First-principles data

r2SCAN predicts that AlB2-type TaB2 has a unit cell volume (Z = 1) of 27.34 Å³ and a volume per atom of 9.114 Å³.
r2SCAN gives NpCoC2 (space group Amm2) a unit cell volume (Z = 2) of 99.12 Å³.